First-principles data

[r²SCAN] Ga2In4P5As (P3m1), uniaxial [1-100] strain of +4.5%: E(ε) − E(0) = 14.62 meV per atom, σ (uniaxial, tension positive) = 4.324 GPa
[PET-OMAD-S (machine-learned potential)] chalcopyrite CdSiAs2 (I-42d), uniaxial [001] strain of -1%: E(ε) − E(0) = 0.360 meV per atom, σ (uniaxial, tension positive) = -0.492 GPa
[r2SCAN+rVV10] CrW2Se4Te2 (P3m1), (0001) biaxial strain, ε = +0.75%: E(ε) − E(0) = 1.516 meV per atom, average in-plane normal stress (+ tensile, − compressive) = 1.482 GPa
[MACE-MPA-0 (machine-learned potential)] Ga2In2BAs5 (Cm), uniaxial [100] strain of +1%: E(ε) − E(0) = 0.665 meV per atom, σ (uniaxial, tension positive) = 0.891 GPa